When Sr₂TaO₃N (Cmcm) is calculated with r²SCAN, the E_hull is 0.0 meV per atom, the E_coh is 6.35 eV per atom, the ρ_calc is 6.72 g/cm³ and the formation energy with SOC is -2.792 eV per atom.
When a F-43m BeTe(110)/I-42d CdSnP₂(110) junction is calculated with r2SCAN+rVV10 (remark: not checked against measurements), the VBO (film − the substrate) is 0.08 eV and the CBO (film − the substrate) is 1.28 eV.
We ran r2SCAN with hybrid band edges on amorphous Ta₀.₆Ti₀.₄O₂.₃ on top of 4H-SiC (remark: a learned potential made the glass) and found that its ΔEv (barrier for holes) is 2.162 eV.
When electrons in YCuS2 (P212121) is calculated with HSE06 + spin-orbit coupling, the thermoelectric power at 600 K and a carrier density of 1e+18 cm⁻³ is -528 uV/K, the thermoelectric power at 600 K and a carrier density of 1e+19 cm⁻³ is -333 uV/K, the thermoelectric power at 600 K and a carrier density of 1e+20 cm⁻³ is -161 uV/K and the thermoelectric power at 600 K and a carrier density of 1e+21 cm⁻³ is -90 uV/K.
When a hydrogen–oxygen defect pair (Hᵢ–Oᵢ) in Ge-I is calculated with HSE06 (remark: at or just beyond a band edge in HSE06), the ε(+1/-1) − Ev is 0.79 eV and the Ec − ε(+1/-1) is -0.04 eV.
When holes in CaBiO₃ (P2₁/c) is calculated with r2SCAN + spin-orbit coupling (remark: The undoped crystal's own electrons and holes change the coefficient by 10 μV/K or more up to 10¹⁹ per cm³ at 900 K, and the second set's often at heavier doping and lower temperature too. Those values hang on the gap, and on giving electrons and holes the same relaxation time. r2SCAN usually makes a gap too narrow. HSE06 gives these bands a gap of 1.44 eV), the (S²σ/τ)_max at room temperature is 15 ×10¹⁰ W/(m K² s), the (S²σ/τ)_max at T = 600 K is 27 ×10¹⁰ W/(m K² s) and the (S²σ/τ)_max at T = 900 K is 35 ×10¹⁰ W/(m K² s).
When CoCr3Te8 (C2/m) is calculated with r2SCAN+rVV10, the DOS at EF with SOC is 0.49 per eV per atom.
We ran r²SCAN on SrMgRu₂Ge₂ (P4mm) and found that its average interband ε₂ between 800 and 2500 nm is 20.